DFT results

With SCAN, we obtain for ordered Cs₁.₅Rb₀.₅NaP [P3m1] a cell volume (8 atoms) of 298.2 Å³.

Calculations on LiAgCr₂O₄ [P6₃/mmc] with PBE+U yield a unit cell volume (16 atoms) of 191.2 Å³ and a volume per atom of 11.95 Å³.

With DFT (PBE), we obtain for Cs₂TiP₂ [Ibam] a unit-cell volume of 720.6 Å³, a number of atoms in the cell of 20 and a volume per atom of 36.03 Å³.

With SevenNet-l3i5 (machine-learned potential), we obtain for MoTi₃C₂Si₂ [Pmm2] a unit cell volume (Z = 1) of 106.1 Å³.

Calculations on Sn5Si2C [P3m1] with DFT (PBEsol) yield a cell volume of 206.4 Å³, a number of atoms in the cell of 8 and a volume per atom of 25.79 Å³.

Calculations on BaPbHf2O6 [Imm2] with r2SCAN meta-GGA yield a unit cell volume (Z = 2) of 286.3 Å³ and a volume per atom of 14.32 Å³.

With r2SCAN meta-GGA, we obtain for RbKS₅ [Cm] a conventional cell volume (Z = 2) of 436.0 Å³.

Calculations on Y₁₇Zr₂N₂₁ [P4/mmm] with r2SCAN meta-GGA yield a cell volume of 587.2 Å³ and a number of formula units Z of 1.

With r²SCAN+SOC, we obtain for TaMo2B2 [P4/mbm] a cell volume V of 117.7 Å³, a number of atoms in the cell of 10 and a volume per atom of 11.77 Å³.

Calculations on ordered In₀.₂₅Ga₀.₇₅Sb₀.₇₅As₀.₂₅ [P3m1] with AM05 yield a conventional cell volume (8 atoms) of 233.0 Å³.

Calculations on Ru₂Al₃ [I4/mmm] with SevenNet-l3i5 (machine-learned potential) yield a volume of the unit cell of 138.1 Å³ and a number of formula units Z of 2.

Calculations on RbBrCl2 [R-3m] with HSE06 hybrid DFT yield a unit-cell volume (hexagonal axes, Z = 3) of 386.6 Å³.

With DFT (PBE), we obtain for SiGe [P3m1] a unit cell volume of 175.3 Å³ and a number of formula units Z of 4.

With PET-OMAD-S (machine-learned potential), we obtain for Cd₇SeTe₆ [R3m] a unit cell volume (hexagonal axes) of 1400 Å³, a number of atoms in the cell of 42 and a volume per atom of 33.34 Å³.

Calculations on Mo₆NiRh [Pm3̄] with DFT-LDA yield a unit-cell volume of 113.9 Å³, a number of atoms in the cell of 8 and a volume per atom of 14.24 Å³.

Calculations on As3N5 [C2/c] with r2SCAN meta-GGA yield a conventional cell volume (Z = 4) of 488.5 Å³.

With r2SCAN meta-GGA, we obtain for PtAg₁₅ [P6̄m2] a unit cell volume (Z = 1) of 274.2 Å³ and a volume per atom of 17.14 Å³.

Calculations on Hg₂Zn₃Se₂S₂Te [Pm] with PET-OMAD-S (machine-learned potential) yield a cell volume of 491.7 Å³, a number of formula units Z of 2 and a volume per atom of 24.59 Å³.

With r2SCAN meta-GGA, we obtain for Nb₁₅Mo [Cmmm] a volume of the conventional unit cell of 569.5 Å³ and a number of atoms in the cell of 32.

Calculations on InSb₂Se₄Br [C2/m] with revPBE+D3 yield a unit cell volume (32 atoms) of 843.2 Å³ and a volume per atom of 26.35 Å³.

Calculations on scandium(III) sulfide [C2/m] with DFT (PBEsol) yield a unit-cell volume of 412.6 Å³ and a number of formula units Z of 4.

With r2SCAN meta-GGA, we obtain for Mg₃HgZn₄S₈ [P3m1] a unit cell volume of 343.2 Å³, a number of formula units Z of 1 and a volume per atom of 21.45 Å³.

Calculations on CsCl-type LaIn [Pm3̄m] with r2SCAN meta-GGA yield a conventional cell volume of 61.94 Å³ and a number of atoms in the cell of 2.

With DFT (PBEsol), we obtain for Sr₂TiSnO₆ [P4/mmm] a conventional cell volume of 125.9 Å³, a number of atoms in the cell of 10 and a volume per atom of 12.59 Å³.

Calculations on Ag₃Ta₄S₈ [P6₃mc] with r2SCAN meta-GGA yield a cell volume V (30 atoms) of 578.7 Å³.

Calculations on AsP₃Te₆ [Cm] with vdW-DF3-opt1 yield a unit cell volume of 522.3 Å³ and a number of formula units Z of 2.

With PET-OMat-S (machine-learned potential), we obtain for MgCdO2 [R3m] a cell volume V (hexagonal axes, 12 atoms) of 174.4 Å³ and a volume per atom of 14.54 Å³.

With r2SCAN meta-GGA, we obtain for LaZrAs₂ [R3̄m] a cell volume (hexagonal axes, 12 atoms) of 292.1 Å³ and a volume per atom of 24.34 Å³.

Calculations on U₃Pt₄ [R3̄] with r2SCAN meta-GGA yield a conventional cell volume (hexagonal axes, 42 atoms) of 890.8 Å³ and a volume per atom of 21.21 Å³.

Calculations on hafnium indium carbide [R3̄m] with r²SCAN+rVV10 yield a volume of the conventional unit cell (hexagonal axes, Z = 3) of 208.6 Å³.

Calculations on V₄In₂CO [P3̄m1] with DFT (PBEsol) yield a conventional cell volume of 105.7 Å³ and a number of formula units Z of 1.

Calculations on ordered PbZnS₁.₅Te₀.₅ [Amm2] with r2SCAN meta-GGA yield a volume of the conventional unit cell (16 atoms) of 444.6 Å³ and a volume per atom of 27.79 Å³.